Computed values

Mg3CuAl3Ge2 in P-62m by HSE06 -> volume of the conventional unit cell 157.1 Å³, number of atoms in the cell 9
Mg$_6$S$_5$Se in P3m1 by LDA -> volume of the unit cell 268.9 Å³, number of atoms in the cell 12
α-WB in I41/amd by vdW-DF3-opt2 -> unit-cell volume 166.1 Å³, number of formula units Z 8
LaB6 in Pm-3m by optB88-vdW -> cell volume V 72.02 Å³, number of atoms in the cell 7, volume per atom 10.29 Å³
Mg2Al2S3Te2 in P-3m1 by HSE06+D3 -> volume of the conventional unit cell 215.4 Å³, number of formula units Z 1
Cs$_3$KCu$_2$Cl$_6$ in P$\bar{3}$m1 by r2SCAN+rVV10 -> unit cell volume 459.1 Å³, number of formula units Z 1
AgSn in R-3m by revTPSS -> unit cell volume (hexagonal axes, 6 atoms) 125.5 Å³, volume per atom 20.91 Å³
TiMoP2 in Imm2 by r2SCAN -> unit-cell volume (Z = 2) 117.8 Å³
PZT 50/50 (Pb$_2$ZrTiO$_6$) in P4mm by r2SCAN+rVV10 -> unit cell volume 135.7 Å³, number of atoms in the cell 10
Rb$_2$CuAuC$_4$ in Pmmm by HSE06 -> volume of the unit cell (Z = 1) 215.6 Å³, volume per atom 26.95 Å³
C15 lanthanum dialuminide by PBEsol -> unit-cell volume 523.7 Å³, number of atoms in the cell 24, volume per atom 21.82 Å³
Ta$_4$WTi$_2$C$_7$ in Cm by PET-MAD-S 1.6 (machine-learned potential) -> cell volume V (28 atoms) 300.3 Å³, volume per atom 10.73 Å³